DFT results

Compound  Space group  Theory  Mean Bader basin volume (Ti) [Å³]  Mean Bader basin volume (Fe) [Å³]  Mean Bader basin volume (Ru) [Å³]  Mean Bader basin volume (Ir) [Å³]
intermetallic TiFeRuIr  F-43m, no. 216  r2SCAN meta-GGA  8.6  10.2  17.0  20.2